Calculated properties

compound  symmetry  method  remark  result
PtCu2  I4/mmm  HSE  -  volume of the unit cell (6 atoms) 78.08 Å³; volume per atom 13.01 Å³
Mg2Zn4In3GaO12  No. 6  GGA-PBEsol  -  volume of the unit cell 272.3 Å³; number of atoms in the cell 22
In2SiSTe2  No. 42  PET-OMAD-S (machine-learned potential)  doubtful  volume of the unit cell 638.4 Å³; number of formula units Z 4
γ-gallium(II) selenide  -  PET-MAD-S 1.6+D3(BJ) (machine-learned potential)  -  volume of the unit cell (hexagonal axes) 292.7 Å³; number of atoms in the cell 12
VPbGe  No. 151  PET-OMat-S (machine-learned potential)  -  volume of the unit cell 175.2 Å³; number of formula units Z 3
TaNbCr4  No. 119  PET-OMat-S (machine-learned potential)  -  volume of the unit cell 167.0 Å³; number of formula units Z 2
Nb3W4  No. 8  PET-OMat-S (machine-learned potential)  -  volume of the unit cell (Z = 2) 237.4 Å³
Nb2VB6  No. 191  r2SCAN+rVV10  -  volume of the unit cell 78.39 Å³; number of formula units Z 1
BaCl2 (barium dichloride)  No. 189  PBE+D3(BJ)  -  volume of the unit cell 260.6 Å³; number of formula units Z 3
SnGeSi  No. 156  GFN1-xTB (tight binding)  -  volume of the unit cell 156.1 Å³; number of formula units Z 2
MoPt  No. 187  PW91  -  volume of the unit cell (2 atoms) 31.20 Å³
PtNi4Cu5  No. 123  EAM (force field)  doubtful: it relaxed to a cell whose proportions differ from the given one's by over 8%  volume of the unit cell (10 atoms) 119.1 Å³
Mg2NiPd  Fm-3m  DFT-LDA  -  volume of the unit cell (Z = 4) 226.0 Å³; volume per atom 14.13 Å³
beta-silver(I) iodide  No. 186  revTPSS  -  volume of the unit cell (4 atoms) 141.2 Å³; volume per atom 35.29 Å³
La4Li4SiGe3  C2  PET-MAD-S 1.6 (machine-learned potential)  -  volume of the unit cell 559.7 Å³; number of atoms in the cell 24; volume per atom 23.32 Å³
MgZn2Be2Te5  No. 119  SCAN  -  volume of the unit cell 1607 Å³; number of formula units Z 6
Pd2Ni2Zn3  R-3m  MACE-MPA-0 (machine-learned potential)  -  volume of the unit cell (hexagonal axes) 280.5 Å³; number of formula units Z 3; volume per atom 13.36 Å³
TiPtSi2  No. 31  r²SCAN  -  volume of the unit cell (8 atoms) 115.0 Å³; volume per atom 14.38 Å³
Na9H4F5  No. 12  HSE06+D3  -  volume of the unit cell (Z = 2) 434.9 Å³
TiSnSi8C10  No. 160  GFN1-xTB (tight binding)  -  volume of the unit cell (hexagonal axes, 60 atoms) 688.0 Å³; volume per atom 11.47 Å³
Mg2GaBiN4  No. 26  GGA-PBEsol  -  volume of the unit cell 216.6 Å³; number of formula units Z 2
Ga5P2As3  No. 44  GGA-PBEsol  -  volume of the unit cell (20 atoms) 431.8 Å³
Sr3Ti3O8  No. 47  r²SCAN  -  volume of the unit cell 179.3 Å³; number of formula units Z 1
BaPdAs2  No. 63  r²SCAN  -  volume of the unit cell 377.9 Å³; number of formula units Z 4
Ti3C2Si MAX phase  -  r2SCAN+rVV10  -  volume of the unit cell (Z = 2) 143.3 Å³
Ca2TaVO6  P21/c  r²SCAN  -  volume of the unit cell (20 atoms) 232.4 Å³
Al2SbP  No. 115  B3LYP+SOC  -  volume of the unit cell 101.3 Å³; number of atoms in the cell 4
Li4NiZn3  P4/mmm  r²SCAN  -  volume of the unit cell (8 atoms) 107.0 Å³
TaW3S4Te4  No. 6  rev-vdW-DF2  -  volume of the unit cell (Z = 1) 266.6 Å³
Ba3Cd2Sb4  No. 12  SCAN+rVV10  -  volume of the unit cell 623.1 Å³; number of atoms in the cell 18
anatase TiO2  I41/amd  optB88-vdW  -  volume of the unit cell (Z = 4) 139.1 Å³; volume per atom 11.59 Å³
Ge4Si  No. 12  GGA-PBEsol  -  volume of the unit cell 446.7 Å³; number of atoms in the cell 20; volume per atom 22.33 Å³